{"formula": "BiSnAu2", "sg": "R-3m", "case": "119Sn Mössbauer spectrum", "xc": "r²SCAN", "isomer shift against CaSnO3 or SnO2 (Sn) [mm/s]": 2.32, "quadrupole splitting (Sn) [mm/s]": -0.36, "field gradient Vzz (Sn) [×10²¹ V/m²]": 4.29, "field gradient's asymmetry (Sn)": 0.00}
{"formula": "IrEuSiN", "sg": "P4/nmm", "xc": "r²SCAN", "formation energy [eV per atom]": -1.25}
{"formula": "R3m GeTe (11-20) grown on P-3m1 BaMg2As2 (10-11)", "xc": "r²SCAN+rVV10 with HSE06 band edges", "conduction offset (film less substrate) [eV]": -0.41}
{"formula": "La6GeP2S3", "sg": "C2/m", "xc": "r²SCAN+rVV10", "states at the Fermi level [per eV per atom]": 0.32}